DFT results

NdRh3C (Pm-3m) was studied in DFT-r2SCAN, where its maximum phonon energy equals 71 meV. Within DFT-r2SCAN, rhombohedral HoAu3Al7 (R-3c, rhombohedral) is found to have a maximum phonon energy of 46 meV. Within PBEsol+SOC, YbAg2Si2 (I4/mmm) is found to have a maximum phonon energy of 60 meV. Within DFT-r2SCAN, KCu2Se2 (I4/mmm) is found to have a maximum phonon energy of 25 meV. Within PBEsol on HSE06 bands, p-type carriers in 2H delafossite AgAlO2 is found to have a maximum phonon energy of 97 meV.